Calculated properties

ordered KInS<sub>1.5</sub>Te<sub>0.5</sub> in C2, monoclinic was studied in PBEsol, where its mean distance from the K site to its 4 nearest neighbours equals 3.211 Å.